Computed values

formula; space group; system; theory; HSE06-D4 adsorption energy of COOH [eV]; HSE06-D4 adsorption energy of HCOO [eV]; ΔEad(COOH) − ΔEad(HCOO) from D4-corrected HSE06 [eV]
NiP₂(101) surface; Pnnm, No. 58; slab: large; the study of adsorption in HSE06+D4 (starting from r2SCAN's structures); -0.72; -0.89; 0.17